{"formula": "orthorhombic Hf2Zn3Al", "sg": "No. 25", "xc": "DFT-r2SCAN", "R at λ = 450 nm [%]": 44, "R at λ = 550 nm [%]": 47, "R at λ = 633 nm [%]": 50, "R at λ = 650 nm [%]": 50}
{"formula": "orthorhombic Ba3Mg4Ge4", "sg": "No. 71", "xc": "DFT-r2SCAN", "R at λ = 450 nm [%]": 58, "R at λ = 550 nm [%]": 54, "R at λ = 633 nm [%]": 50, "R at λ = 650 nm [%]": 50}
{"formula": "tetragonal TiNbRhIr", "sg": "No. 119", "xc": "DFT-r2SCAN", "R at λ = 450 nm [%]": 58, "R at λ = 550 nm [%]": 58, "R at λ = 633 nm [%]": 56, "R at λ = 650 nm [%]": 56}
{"formula": "tetragonal Sr2AgAu3Ge4", "sg": "No. 115", "xc": "DFT-r2SCAN", "R at λ = 450 nm [%]": 36, "R at λ = 550 nm [%]": 48, "R at λ = 633 nm [%]": 61, "R at λ = 650 nm [%]": 62}
{"formula": "rhombohedral ordered Cu4Se1.5S1.5", "sg": "No. 166", "xc": "DFT-r2SCAN", "R at λ = 450 nm [%]": 26, "R at λ = 550 nm [%]": 17, "R at λ = 633 nm [%]": 6, "R at λ = 650 nm [%]": 10}
{"formula": "tetragonal SrYCu2", "sg": "No. 123", "xc": "DFT-r2SCAN", "R at λ = 450 nm [%]": 37, "R at λ = 550 nm [%]": 42, "R at λ = 633 nm [%]": 39, "R at λ = 650 nm [%]": 42}
{"formula": "rhombohedral Ta2Al4C5", "sg": "No. 166", "xc": "DFT-r2SCAN", "R at λ = 450 nm [%]": 40, "R at λ = 550 nm [%]": 31, "R at λ = 633 nm [%]": 29, "R at λ = 650 nm [%]": 28}
{"formula": "CeP", "sg": "Fm-3m", "xc": "r2SCAN+rVV10", "R at λ = 450 nm [%]": 37, "R at λ = 550 nm [%]": 38, "R at λ = 633 nm [%]": 36, "R at λ = 650 nm [%]": 35}